Calculated properties

Fe2Ti8O19 [C2/m] | r2SCAN+U | unit cell volume (116 atoms) 1212 Å³
Ga2RuOS2 [P2_1] | r2SCAN+rVV10 | volume of the conventional unit cell 203.8 Å³ | number of atoms in the cell 12